Calculated properties

compound & symmetry & functional & remark & total magnetic moment [μB/formula unit] \\
\hline
MgReS4 & Cmmm, No. 65 & GGA-PBEsol & another spin order may be lower & 0.72 \\
Be2OsTa & Fm-3m, No. 225 & GGA-PBE & - & 0.00 \\
GaMoO2 & C2/m & r²SCAN & - & 0.00 \\
Bi2HgNa4O8 & P-1, No. 2 & r²SCAN & - & 0.00 \\
half-Heusler BiFeNb & - & r²SCAN & - & 0.00 \\
ErRuSn & Imm2, No. 44 & GGA-PBE & 4f moments left out & 0.00 \\
Ge3LiSbTe5 & R3m, No. 160 & HSE06+D3 & - & 0.00 \\
Gd5La3O12 & I212121, No. 24 & r²SCAN & - & 7.0 \\